Calculated properties

Within r2SCAN+U, vergasovaite (Cu3MoO5(SO4)) is found to have a hull distance of 0.0 meV atom⁻¹ and a mass density of 4.49 g/cm^3.
Within r2SCAN+U, Ta2MoO6 (space group P-31m, no. 162) is found to have an n-type DOS effective mass of 2.5 m₀, an electron effective density of states (Nc) at 300 K of 9.7e+19 cm^-3, an energy distance to the next-lowest conduction band with the same spin orientation of 0.49 eV, a m_h of 1.2 m₀, a m_h* (DOS) of 2.3 m₀ and a valence-band effective DOS at 300 K of 8.6e+19 cm^-3.